formula & symmetry & method & remark & result \\
\hline
Cu & Fm-3m & TPSS & - & unit-cell volume 46.02 Å³; number of atoms in the cell 4; volume per atom 11.51 Å³ \\
cubic TiCu$_3$LiTe$_4$ & #215 & r²SCAN+SOC & - & conventional cell volume (9 atoms) 225.5 Å³ \\
monoclinic Nb$_5$Sr$_4$O$_{15}$ & #12 & DFT (r2SCAN) & - & cell volume 642.7 Å³; number of formula units Z 2; volume per atom 13.39 Å³ \\
NpIr2Si2 & P4/nmm & DFT (r2SCAN) & not the ground state & volume of the unit cell (10 atoms) 167.4 Å³; volume per atom 16.74 Å³ \\
trigonal ordered BiTe$_{0.5}$S$_{0.5}$ & #156 & DFT (PBE) & - & volume of the conventional unit cell (12 atoms) 394.8 Å³ \\
monoclinic Ti$_2$Se$_3$ & #9 & DFT (r2SCAN) & - & unit cell volume 812.0 Å³; number of atoms in the cell 40; volume per atom 20.30 Å³ \\
cubic AlPtTcTi & #216 & DFT (r2SCAN) & - & cell volume V (Z = 4) 230.4 Å³ \\
orthorhombic Cu$_3$Ge & - & DFT (r2SCAN) & - & cell volume V (8 atoms) 98.96 Å³ \\